Computed values

## Th2N2Te (103)/CdZnTe2 (112) [zincblende (110)] heterostructure
r2SCAN+rVV10 with HSE06 band edges results
valence band offset E_v(Th2N2Te) − E_v(CdZnTe2): -0.18 eV
conduction band offset E_c(Th2N2Te) − E_c(CdZnTe2): 0.34 eV

## AuCl (No. 141), free holes
r2SCAN with spin–orbit coupling results
Seebeck coefficient (1e+18 cm⁻³ doping, 600 K): 543 uV/K
Seebeck coefficient (1e+19 cm⁻³ doping, 600 K): 347 uV/K
Seebeck coefficient (1e+20 cm⁻³ doping, 600 K): 172 uV/K
Seebeck coefficient (1e+21 cm⁻³ doping, 600 K): 69 uV/K

## Na2UO4 (No. 12)
r2SCAN+rVV10 results
net spin moment: 0.0 μB per atom

## BaHf(PO4)2 (001) surface (No. 12), terminated by a half layer of Ba over O
r2SCAN results
Δz of surface Ba (positive away from the slab center): -0.33 angstrom

## C15H15NSe2 (P-1)
r2SCAN+rVV10 results
effective electron mass at 11° to the a direction: 2.0 m0
electron mass 7° off the c-axis: 2.8 m0
electron effective mass m* along a direction tilted 9° from the reciprocal axis b*: 7.5 m0

## AgInTeS4 (Imma), electrons
HSE06 with spin–orbit coupling results
maximum S²σ/τ at 300 K: 5.2 ×10¹⁰ W/(m K² s)
maximum S²σ/τ at 600 K: 15 ×10¹⁰ W/(m K² s)
maximum S²σ/τ at 900 K: 25 ×10¹⁰ W/(m K² s)

## InGaN2 (No. 122)
r2SCAN results
pressure coefficient of the highest-frequency mode: 5.7 cm-1/GPa
Grueneisen coefficient of the highest-lying vibrational mode: 1.46
γ_min for phonon modes with ω ≥ 50 cm-1: 0.0
bulk modulus of elasticity: 166 GPa

## Cu2MgSiTeSe3 (No. 8), Se_Te, at the defect's most favorable μ limit
r2SCAN with HSE06 band edges results
remark: Its formation energy is below zero at every Fermi level, so either the crystal takes up this defect in bulk, or a competing phase that would limit it isn't listed
defect formation energy at the valence band maximum (q = 0): -0.18 eV
defect formation energy at the valence band maximum (q = -2): 4.23 eV

## Nb3SI6Br (No. 156)
r2SCAN+rVV10 results
m_e* in the ab plane: 2.2 m0
effective mass of electrons along the crystallographic c axis: 0.78 m0

## MgAg2SiS4 (P-42m)
MVS results
average electron effective mass: 0.38 m0

## Mg3Y3Rh2Zn (P31m), neutral O interstitial, 27-atom cell, from the pure elements
HSE06 results
remark: doubtful: it includes the strain energy of another functional's geometry
energy of formation: -4.2 eV

## ZrTa5Pt2 (P-4m2)
WC results
remark: doubtful: it includes the strain energy of another functional's geometry
E_f: -0.4 eV per atom

## hexagonal Si3N4 (10-10)/Bi2Te2S (0001)
r2SCAN+rVV10 results
work of separation (WoS): 0.70 J/m^2
shortest distance across the interface: 2.25 angstrom
interface dipole: 1.33 eV

## Cu2MnAlTe4 (I-42m)
r2SCAN+rVV10 results
Cu phonon band center: 132 cm^-1
Mn phonon band center: 166 cm^-1
Al phonon band center: 271 cm^-1
Te phonon band center: 110 cm^-1

## Ti2Co (No. 139), at a pressure of 2 GPa
LDA results
density of states N(E) averaged over approximately E_F ± 0.2 eV: 1.010 states/eV per atom
mean Fermi speed: 2.511 10⁵ m/s
maximum spin magnetic moment on a single atom: 0.000 Bohr magnetons

## SrLaRh2N2 (No. 115)
r2SCAN results
average Sr Bader charge: 1.44 e
average La Bader charge: 1.73 e
average Rh Bader charge: -0.23 e
average N Bader charge: -1.36 e

## Ba5SnTe6 (C2/m), Sn vacancy, in the growth that favours it most
r2SCAN+rVV10 with HSE06 band edges results
E_form (E_F at midgap): 0.79 eV

## Ba2GaNbO6 (No. 225), Vac_Nb
DD-RSH-CAM results
ε(3+/2+) − E_v: 2.10 eV
E_c − ε(3+/2+): 3.73 eV
ε(2−/5−) − E_v: 2.62 eV
E_c − ε(2−/5−): 3.21 eV

## Hg3S2Se (No. 36), cell parameters taken from Cd3S2Se
r2SCAN results
average nearest-neighbor distance: 2.562 angstrom
mean bond length between the Hg site and its 4 nearest neighbours: 2.583 angstrom

## a-Ge–As–Se (26 at.% Ge, 15 at.% As and 59 at.% Se)
r2SCAN+rVV10 results
remark: a learned potential made the glass
dens.: 4.295 g/cm^3
modulus of elasticity in tension: 17.3 GPa
mean coordination number ⟨r⟩: 2.66
average bond length: 2.401 angstrom
formation energy per atom (E_form): -0.144 eV per atom

## Ba2Ag4GeSb3 (No. 115)
r2SCAN+rVV10 results
mean Ba Bader volume: 27.2 Å³
mean Ag Bader volume: 22.2 Å³
mean Ge Bader volume: 24.1 Å³
mean Sb Bader volume: 30.2 Å³

## CaMgGe (Pnma), Li on Mg's site, in the growth that favours it most
r2SCAN with HSE06 band edges results
remark: Its formation energy is below zero at every Fermi level, so either the crystal takes up this defect in bulk, or a competing phase that would limit it isn't listed
E_form (E_F at midgap): -0.31 eV

## YFeSi (No. 129)
r2SCAN results
volume: 18 Å³ per atom

## Cu2NiO2 (No. 15), evaluated at temperature T = 300 K
r2SCAN+U results
median phonon MFP for thermal transport: 15 nm
median speed of heat-carrying phonons: 2.0 km s⁻¹
median relaxation time of heat-carrying phonons: 6.8 ps

## LaRhGeO (No. 129)
GAM results
density of states N(E) averaged over approximately E_F ± 0.2 eV: 0.283 states/eV per atom

## Ge3TeSe2 (P21/m)
r2SCAN with spin–orbit coupling results
remark: The undoped crystal's own electrons and holes change the coefficient by 10 μV/K or more up to 10¹⁸ per cm³ at 300 K, up to 10¹⁹ at 600 K and up to 10²⁰ at 900 K, and the second set's often at heavier doping and lower temperature too. Those values, of which some even have their sign reversed, hang on the gap, and on giving electrons and holes the same relaxation time. r2SCAN usually makes a gap too narrow. HSE06 gives these bands a gap of 0.42 eV
intrinsic thermopower along the third most conductive direction at 300 K: -521 uV/K
intrinsic thermopower along the third most conductive direction at 600 K: -343 uV/K
intrinsic thermopower along the third most conductive direction at 900 K: -328 uV/K

## HgBrCl (P21/m)
r2SCAN+rVV10 results
energy separation between the two highest valence bands: 0.23 eV

## C18H8B2N4O4 (No. 2)
HSE06 results
calculated bandgap energy: 1.1 eV

## Rh2ZrSn (No. 139)
r2SCAN results
average Rh Bader charge: -0.95 e
average Zr Bader charge: 1.66 e
average Sn Bader charge: 0.24 e

## BaHfGe2O7 (No. 5), evaluated at temperature T = 300 K
r2SCAN results
phonon frequency below which 50% of the heat is carried for a grain size of 100 nm: 75 cm^-1
phonon frequency below which 90% of the heat is carried for a grain size of 100 nm: 235 cm^-1

## RbMgAs (No. 129), Li_Mg
r2SCAN, against HSE06's band edges results
defect acceptor level above the valence band edge: 0.40 eV
depth of the defect's deepest level from the nearer band edge: 0.40 eV

## YZnGa (P63mc)
r2SCAN results
elastic tensor component C11: 171 GPa
elastic tensor component C12: 46.9 GPa
elastic tensor component C13: 44.5 GPa
elastic tensor component C33: 122 GPa
elastic tensor component C44: 77.8 GPa